First-principles data

Q: What does r²SCAN with dielectric-dependent hybrid r²SCAN band edges give for CaF2 on Si(111) (remark: doubtful; this method failed its lab check)?
A: The IPE threshold is 3.34 eV.